r2SCAN meta-GGA gives K$_3$EuGe$_3$O$_8$(OH)$_2$ [Pnma] a net moment of 6.00 μB/formula unit.
vdW-DF-cx gives Ca$_{18}$Ga$_{18}$TeSe$_{17}$S$_{27}$ [P3m1] a net moment of 0.00 μB/formula unit.
r2SCAN meta-GGA predicts that cubic Ti3AuN [Pm-3m] has a net moment of 1.17 μB/formula unit.
PBEsol+SOC predicts that CrCo5 [P-62m] (remark: doubtful; another spin order may be lower) has a net moment of 3.56 μB/formula unit.
DFT-LDA gives Sc$_3$Zr$_3$CoBi$_2$ [P$\bar{6}$2m] a net moment of 0.00 μB/formula unit.
HSE06+D3 predicts that SiS2 [P21/c] has a net moment of 0.00 μB/formula unit.
GGA-PBE gives Co$_4$Cd$_8$C [Fd$\bar{3}$m] (remark: another spin order may be lower) a net moment of 1.7 μB/formula unit.
AM05 gives LaFe2Pb [P63/mmc] (remark: another spin order may be lower) a net moment of 3.44 μB/formula unit.
DFT-LDA predicts that MoIrCo$_3$Ni$_3$ [P$\bar{4}$m2] (remark: another spin order may be lower) has a net moment of 2.53 μB/formula unit.
r2SCAN meta-GGA predicts that hexagonal AcPa2Pt3P3 [P-6m2] has a net moment of 0.00 μB/formula unit.
r2SCAN meta-GGA gives Ti$_4$GaAlN$_2$ [P$\bar{6}$m2] a net moment of 0.00 μB/formula unit.
r2SCAN meta-GGA predicts that Sr$_5$Sb$_2$O$_2$ [Pnma] has a net moment of 0.00 μB/formula unit.
r2SCAN meta-GGA gives Pb$_2$TiVS$_6$ [Pmm2] (remark: another spin order may be lower) a net moment of 1.01 μB/formula unit.
r²SCAN+rVV10 predicts that Ba$_2$GaPuS$_5$ [Cmc2$_1$] has a net moment of 0.00 μB/formula unit.
r2SCAN meta-GGA gives Pr$_8$CoV$_3$O$_{16}$(AsO$_4$)$_4$ [I$\bar{4}$2m] (remark: 4f moments left out) a net moment of 0.00 μB/formula unit.
r2SCAN meta-GGA predicts that Cu$_2$Mg$_7$Ti$_9$N$_{18}$ [C2/m] (remark: the magnetic order is undecided) has a net moment of 2.00 μB/formula unit.
MS2 predicts that hexagonal VWS4 [P-6m2] (remark: another spin order may be lower) has a net moment of 0.88 μB/formula unit.
HSE06 hybrid DFT predicts that TlMnCl3 [Pnma] (remark: other calculations of this phase find no net moment) has a net moment of 5.0 μB/formula unit.
r²SCANh gives ZrTi7O16 [Immm] a net moment of 0.00 μB/formula unit.
GGA-PBEsol predicts that orthorhombic Ti2FeIr2PdZnGa [#24] has a net moment of 0.3 μB/formula unit.
HSEsol predicts that BaHfTe$_3$ [P6$_3$/mmc] has a net moment of 0.00 μB/formula unit.
GGA-PBE gives LiMnVO$_4$ [Cmcm] a net moment of 0.00 μB/formula unit.
r2SCAN meta-GGA predicts that MgBe$_2$Cl$_6$ [Fdd2] has a net moment of 0.00 μB/formula unit.
r2SCAN meta-GGA predicts that Eu$_5$Si$_3$H [I422] has a net moment of 0.00 μB/formula unit.